- AsS3 [R-3c]: r²SCAN+rVV10 minimum energy separation to the next conduction band for states near the CBM 0.00 eV, m*_e along the lightest axis 0.97 m_0, electron effective mass in the heaviest direction 1.46 m_0, magnitude of the exchange splitting of the conduction band edge 0.00 eV, energy separation to the next conduction band at the CBM 0.00 eV, smallest energy separation to the next band among states near the valence band maximum 0.00 eV